Calculated properties

At the r2SCAN level, the Ge9 Sb2(001) surface [Pmma, #51] shows an adsorption energy of whole H2O in r2SCAN of -0.35 eV.